DFT results

Task: estimate the r2SCAN+U+rVV10 result for Tl<sub>2</sub>GaTiCl<sub>6</sub> in P-1, No. 2.
Answer: magnetisation 0.043 T

Q: What does r2SCAN give for Mg<sub>3</sub>BN<sub>3</sub> in P6<sub>3</sub>/mmc, No. 194?
A: The electron Frohlich coupling is 1.26, the electron polaron binding is 83 meV, the electron polaron mass is 0.44 m_e and the mean longitudinal polar phonon is 65 meV.

Task: estimate the HSE06 result for Bi<sub>2</sub>ZnTiO<sub>6</sub> in P4mm, No. 99.
Answer: calculated band gap 2.16 eV

Q: What does r2SCAN give for BiCrF<sub>6</sub> in R-3, No. 148 (remark: doubtful: it relaxed to a cell whose proportions differ from the given one's by over 8%)?
A: The volume is 14.4 Å³/atom.

Q: What does r2SCAN+rVV10 give for LaO in P6<sub>3</sub>/m, No. 176?
A: The interband ε2 (0.5 eV) is 15, the interband ε2 (0.75 eV) is 7.2, the interband ε2 (1 eV) is 9.7, the interband ε2 (1.25 eV) is 14, the interband ε2 (1.5 eV) is 14 and the interband ε2 (2 eV) is 6.4.

Q: What does r2SCAN+U give for KNpF<sub>4</sub> in Cmmm, No. 65?
A: The energy above hull is 0.0 meV/atom and the density is 5.78 g/cm³.

Q: What does r2SCAN give for glaserite-type Rb<sub>1.5</sub>Na<sub>0.5</sub>RuO<sub>4</sub>?
A: The density is 4.03 g/cm³, the energy above competing phases is 1 meV/atom and the cohesive energy is 4.23 eV/atom.

Q: What does r2SCAN give for Hf5Rh6Au in Immm?
A: The plasma frequency is 3.74 eV, the rms Fermi velocity is 4.36 ×10⁵ m/s, the resistivity times mean free path is 16.2 ×10⁻¹⁶ Ω m², the lowest plasma frequency is 2.86 eV, the highest plasma frequency is 4.88 eV and the resistivity times mean free path along best axis is 9.79 ×10⁻¹⁶ Ω m².

Task: estimate the PBEsol result for NbS<sub>2</sub>Cl<sub>2</sub> in C2/m, No. 12.
Answer: formation energy -1.12 eV/atom

Q: What does r2SCAN give for Ag<sub>4</sub>GeP<sub>10</sub> in R3m, No. 160?
A: The calculated band gap is 0.00 eV.

Q: What does r2SCAN+rVV10 give for a film of rhombohedral Mo<sub>3</sub>Te<sub>4</sub> (11-20) on tetragonal CuAl<sub>2</sub> (101)?
A: The work of separation is 0.76 J/m², the shortest distance across is 2.48 Å and the contact potential is 0.52 eV.

Task: estimate the r2SCAN+U result for a neutral vacant Fe site (Va<sub>Fe</sub>) in brownmillerite Ca<sub>2</sub>Fe<sub>2</sub>O<sub>5</sub> (site 4a at 0 0 0, Fe-rich).
Answer: change of net moment 2 μB

Task: estimate the r2SCAN result for Be<sub>2</sub>SiO<sub>4</sub> in Pmn2<sub>1</sub>, No. 31.
Answer: formation energy -2.94 eV/atom
Experiment gives Be2SiO4 (R-3) a formation enthalpy of -2144.3 kJ/mol (298 K).

Task: estimate the r2SCAN+rVV10 result for LaRhPdSbAs in P4/nmm, No. 129 (-3% biaxial strain in the (001) plane) (remark: doubtful).
Answer: density of states within about 0.2 eV of the Fermi level 0.396 states/eV per atom

Task: estimate the r2SCAN result for spinel Ni<sub>3</sub>O<sub>4</sub>.
Answer: site moments (O) 0.11 μB

Task: estimate the r2SCAN result for the (0 0 1) YGe<sub>2</sub> surface in Cmmm, No. 65 (Y<sub>2</sub>Ge<sub>5</sub>-terminated, with Y<sub>2</sub>Ge<sub>3</sub> beneath).
Answer: work function 4.03 eV

Task: estimate the r2SCAN result for Rb<sub>4</sub>Cd<sub>2</sub>PbSn in Amm2, No. 38.
Answer: nearest neighbours (Cd–Sn) 2.79 Å, nearest neighbours (Cd–Pb) 2.84 Å, nearest neighbours (Rb–Rb) 3.90 Å and nearest neighbours (Rb–Sn) 3.90 Å

Q: What does r2SCAN give for a small hole polaron in ullmannite-type BiIrSe (remark: no self-trapped carrier was found)?
A: The trapping energy is 0.00 eV.

Q: What does PBEsol give for NiIr<sub>7</sub> in Fm-3m, No. 225?
A: The transport electron phonon coupling (carriers by spin, minority) is 0.54.

Q: What does r2SCAN give for Ba2HoCu4O8 in Cmmm?
A: The states at the Fermi level per eV per atom of its element (Ba 5d) is 0.012, the states at the Fermi level per eV per atom of its element (Ho 5d) is 0.005, the states at the Fermi level per eV per atom of its element (Cu 3d) is 0.25 and the states at the Fermi level per eV per atom of its element (O 2p) is 0.13.

Task: estimate the r2SCAN result for ordered CaPd<sub>2</sub>As<sub>1.5</sub>P<sub>0.5</sub> in P-4m2, No. 115.
Answer: permittivity at 633 nm (ε1) -8.7 and permittivity at 633 nm (ε2) 9.3

Q: What does r2SCAN with HSE06 band edges give for a N atom occupying a S lattice site (N<sub>S</sub>) in Al<sub>2</sub>S<sub>3</sub> in I4<sub>1</sub>/amd, No. 141 (site 16h at 0 0.01 0.75) (remark: further charges may be stable)?
A: The emission width at 300 K (electron capture at charge 0) is 0.57 eV.

Task: estimate the r2SCAN result for NdAgSn in P6<sub>3</sub>mc, No. 186.
Answer: states at Fermi level with spin-orbit coupling 0.13 per eV per atom

Q: What does r2SCAN give for Hf4Ir3Zn in I4/mmm?
A: The field gradient Vzz (Hf) is -11.5 ×10²¹ V/m², the quadrupole coupling size (Hf) is 940 MHz, the highest NQR line (Hf) is 201 MHz, the field gradient Vzz (Zn) is -2.40 ×10²¹ V/m² and the field gradient's asymmetry (Zn) is 0.00.

Q: What does r2SCAN+rVV10 give for delafossite TlYbSe<sub>2</sub>?
A: The electrons per atom (filled shells, Tl 6s) is 1.8, the band centre from the Fermi level (filled shells, Tl 6s) is -4.08 eV, the electrons per atom (filled shells, Tl 6p) is 1.0, the electrons per atom (filled shells, Yb 5d) is 1.9, the electrons per atom (filled shells, Yb 4f) is 13.4 and the band centre from the Fermi level (filled shells, Yb 4f) is -1.38 eV.

Task: estimate the r2SCAN+rVV10 result for the (1 1 0) Ag<sub>2</sub>GeTe<sub>2</sub>S surface in Cmc2<sub>1</sub>, No. 36 (GeTeS-terminated, with Ag beneath).
Answer: calculated gap at face 0.24 eV

Task: estimate the r2SCAN result for Li<sub>3</sub>P<sub>11</sub> in Cm, No. 8.
Answer: electron density of states mass 1.1 m_e, effective density of conduction states at 300 K 2.9e+19 per cm³, distance to the next conduction band 0.37 eV, hole mass 0.72 m_e, hole density of states mass 0.73 m_e and effective density of valence states at 300 K 1.6e+19 per cm³

Task: estimate the r2SCAN result for CaIrO3-type Al<sub>2</sub>O<sub>3</sub> (at 3 GPa).
Answer: hole mass (harmonic mean over directions) 1.056 m_e

Task: estimate the HSE06 result for Na<sub>3</sub>Sb<sub>3</sub>O<sub>6</sub>(AsO<sub>4</sub>)<sub>2</sub> in P2<sub>1</sub>/c, No. 14.
Answer: calculated least direct gap 3.84 eV, calculated band gap with spin-orbit coupling 3.62 eV and calculated least direct gap with spin-orbit coupling 3.84 eV

Task: estimate the r2SCAN result for ZrMnC in P-62m, No. 189.
Answer: states at the Fermi level 0.49 per eV per atom

Q: What does r2SCAN+rVV10 give for ErYO<sub>2</sub>(SeO<sub>4</sub>) in Cc, No. 9?
A: The volume is 12.0 Å³/atom.

Task: estimate the r2SCAN+rVV10 result for RbSmSe<sub>2</sub> in R-3m, No. 166 (at 300 K).
Answer: cubic forces at classical thermal displacements percent of harmonic 21, four phonon percent of heat carrying phonons scattering 10 and tunnelling percent of conductivity 2